{"compound": "anatase-type tantalum oxide nitride", "method": "r²SCAN", "net moment [μB/formula unit]": 0.00}
{"compound": "Ag2 Ce1 Te4 Tl2", "space_group": "#12", "method": "r²SCAN+rVV10", "net moment [μB/formula unit]": 0.00}
{"compound": "Ge2 Pd6 Te1", "space_group": "#189", "method": "r²SCAN+rVV10", "net moment [μB/formula unit]": 0.00}
{"compound": "Cu8 Ga4 Mn1 Sr1", "space_group": "#140", "method": "PBE", "net moment [μB/formula unit]": 0.00}
{"compound": "F2 Lu1 S2 Sm1", "space_group": "#186", "method": "PBE", "remark": "4f moments left out", "net moment [μB/formula unit]": 0.00}
{"compound": "Ga1 Re1 Ru1 W1", "space_group": "#216", "method": "PBE", "net moment [μB/formula unit]": 0.00}
{"compound": "In2SnO2", "space_group": "Pbcm", "method": "r²SCAN+rVV10", "net moment [μB/formula unit]": 0.00}
{"compound": "Cr1 Ni2 S4", "space_group": "#12", "method": "r²SCAN", "net moment [μB/formula unit]": 0.00}
{"compound": "Nb2TaVO8", "space_group": "Cmm2", "method": "HSEsol", "remark": "not the ground state", "net moment [μB/formula unit]": 3.99}
{"compound": "Ag1 Cr1 Li1 O4", "space_group": "#82", "method": "PBE", "net moment [μB/formula unit]": 0.00}
{"compound": "P9 Y2 Zr6", "space_group": "#162", "method": "r²SCAN", "net moment [μB/formula unit]": 0.00}
{"compound": "cattierite (cobalt disulphide)", "method": "AM05", "net moment [μB/formula unit]": 0.00}
{"compound": "La1 O12 Sb5", "space_group": "#166", "method": "r²SCAN", "net moment [μB/formula unit]": 0.00}
{"compound": "TiTaFeCo", "space_group": "F-43m", "method": "LDA", "remark": "another spin order may be lower", "net moment [μB/formula unit]": 0.94}
{"compound": "Co1 Cu1 Ge2 Ni1", "space_group": "#51", "method": "r²SCAN", "net moment [μB/formula unit]": 0.00}
{"compound": "Co5 Mo1 Ti6", "space_group": "#71", "method": "mBEEF", "net moment [μB/formula unit]": 3.26}
{"compound": "Mn1 O6 S1 Sr2", "space_group": "#225", "method": "PBEsol", "remark": "not the ground state", "net moment [μB/formula unit]": 5.0}
{"compound": "Hg1 Mn1 Pd1", "space_group": "#107", "method": "r²SCAN", "net moment [μB/formula unit]": 4.24}
{"compound": "Pr1 Sc1 Si1", "space_group": "#139", "method": "HSE06", "net moment [μB/formula unit]": 2.94}
{"compound": "Co1 Pb1 S2", "space_group": "#129", "method": "HSE06", "remark": "another spin order may be lower", "net moment [μB/formula unit]": 1.0}
{"compound": "Y3Cu9Al2", "space_group": "Immm", "method": "r²SCAN+rVV10", "net moment [μB/formula unit]": 0.00}
{"compound": "Fe1 Si1 Th1", "space_group": "#109", "method": "r²SCAN", "net moment [μB/formula unit]": 0.00}
{"compound": "NiB2SiO6", "space_group": "R-3", "method": "PBEsol", "net moment [μB/formula unit]": 2.0}
{"compound": "S1 Se1 Si1", "space_group": "#46", "method": "r²SCAN+D4", "net moment [μB/formula unit]": 0.00}